Hg₃Se₄Zn [R3m] | vdW-DF3-opt1 | E_f: -0.25 eV atom⁻¹
FrLa(SeO4)2 [P-3] | r2SCAN | E_f: -1.67 eV atom⁻¹
Li₂C₆H₄O₈S₂·2H₂O [P1̄] | r²SCAN+rVV10 | E_f: -1.00 eV atom⁻¹
Ge₂IrSr₂ [C2/m] | r2SCAN | E_f: -0.65 eV atom⁻¹
ScZr2Co [Pnma] | LDA (remark: doubtful: it includes the strain energy of another functional's geometry) | E_f: -0.19 eV atom⁻¹
Br₄Cl₂Rb₂Tc [I4/mmm] | r²SCAN+rVV10 | E_f: -1.46 eV atom⁻¹
As₂O₂TiY₂Zn [P4̄m2] | r2SCAN | E_f: -2.11 eV atom⁻¹
Zr2SiO6 [P42/mnm] | r2SCAN | E_f: -3.31 eV atom⁻¹
CsKRbSb [F4̄3m] | PET-OMat-S+D3(BJ) (machine-learned potential) | E_f: -0.41 eV atom⁻¹
Fr₂I₆InSc [Fm3̄m] | PET-MAD-S 1.6 (machine-learned potential) | E_f: -1.54 eV atom⁻¹
O₁₁Y₂Zr₄ [Cm] | r2SCAN | E_f: -3.81 eV atom⁻¹
Br₅CaIn₂Tl [Cmc2₁] | r²SCAN+rVV10 | E_f: -1.24 eV atom⁻¹
AlRhSc [I4mm] | r2SCAN | E_f: -0.86 eV atom⁻¹
AlHfNiPd [P6₃mc] | r2SCAN | E_f: -0.72 eV atom⁻¹
Al₃NbRu₃Ti [Pmm2] | LDA (remark: doubtful: it includes the strain energy of another functional's geometry) | E_f: -0.38 eV atom⁻¹